Calculated properties

Task: estimate the r2SCAN result for RuRh2Co [#166].
Answer: volume 13.1 Å³ per atom

Task: estimate the r2SCAN result for HgZn2BeSe4 [#82].
Answer: volume 22.6 Å³ per atom

Task: estimate the PBEsol result for BaIn6Si2 [P4/mmm].
Answer: volume 25.2 Å³ per atom

Q: What does r2SCAN give for Mg3Rh7P4 [#12]?
A: The volume is 14.5 Å³ per atom.